alpha-vanadium pentoxide (space group Pmmn) by MACE-MPA-0+D3(BJ) (machine-learned potential) -> volume of the unit cell 183.2 Å³, number of atoms in the cell 14
TlErSe₂ (space group R-3m) by r2SCAN+rVV10 -> volume of the conventional unit cell (hexagonal axes) 336.1 Å³, number of atoms in the cell 12
SrHfS₃ (strontium hafnium sulfide) (space group R-3) by DFT-r2SCAN -> cell volume V (hexagonal axes, Z = 6) 761.7 Å³, volume per atom 25.39 Å³
CePt4B (space group P6/mmm) by DFT-PBE -> unit-cell volume (12 atoms) 200.3 Å³, volume per atom 16.69 Å³
Ba₅Mo₂Tc₂O₁₅ (space group P-3m1) by r2SCAN+U -> cell volume V (Z = 1) 328.8 Å³, volume per atom 13.70 Å³
Ta₂CoNiSi₂ (space group R-3m) by DFT-r2SCAN -> volume of the unit cell (hexagonal axes) 274.0 Å³, number of atoms in the cell 18, volume per atom 15.22 Å³
InTcO₄(TeO₃) (space group P-3) by HSE06+D3 -> unit cell volume (Z = 2) 324.6 Å³
LiTlS₂ (space group I-42d) by DFT-PBE -> unit cell volume (16 atoms) 390.9 Å³
LaGaSiO (space group P4/nmm) by DFT-r2SCAN -> cell volume 154.9 Å³, number of formula units Z 2
AlB2-type molybdenum diboride by vdW-DF3-opt1 -> conventional cell volume (3 atoms) 26.09 Å³, volume per atom 8.696 Å³
Zr6CN2 (space group P42/mnm) by DFT-r2SCAN -> volume of the unit cell 296.5 Å³, number of atoms in the cell 18
Rh3Ga2Al (space group P4/mmm) by DFT-PBEsol -> unit-cell volume 79.91 Å³, number of atoms in the cell 6
K₂Pa₂S₅ (space group Cmce) by r2SCAN+rVV10 -> cell volume 882.7 Å³, number of atoms in the cell 36
SrAg₂F₄ (space group I4/mmm) by r2SCAN+rVV10 -> conventional cell volume (Z = 4) 401.0 Å³
Sm₃DyO₆ (space group R-3) by DFT-r2SCAN -> volume of the unit cell (hexagonal axes, Z = 6) 958.8 Å³, volume per atom 15.98 Å³
SmAsO₄ (samarium arsenate) (space group I4₁/a) by MACE-MPA-0 (machine-learned potential) -> cell volume (Z = 4) 306.2 Å³
ordered MgTe₀.₅S₀.₅ (space group Pna2₁) by r2SCAN+rVV10 -> unit cell volume 438.6 Å³, number of atoms in the cell 16
LuSc(BO₃)₂ (space group R-3) by DFT-r2SCAN -> volume of the unit cell (hexagonal axes) 318.6 Å³, number of formula units Z 3
Ti₃AuN (space group Pm-3m) by DFT-r2SCAN -> cell volume (Z = 1) 69.75 Å³
Nb₂MoPt (space group P4/mmm) by AM05 -> unit-cell volume (Z = 1) 65.58 Å³
InGa5S8 (space group P2/m) by BEEF-vdW -> cell volume V 290.5 Å³, number of formula units Z 1, volume per atom 20.75 Å³
CrMn₂Ni (space group Fm-3m) by DFT (LDA) (remark: doubtful) -> conventional cell volume 170.3 Å³, number of atoms in the cell 16
Ti₃Co₆Ni₂Pt (space group C2/m) by EAM (force field) -> volume of the conventional unit cell (Z = 2) 307.1 Å³
Sc₂Se₂Te (space group Immm) by LAK -> cell volume V 282.5 Å³, number of atoms in the cell 10, volume per atom 28.25 Å³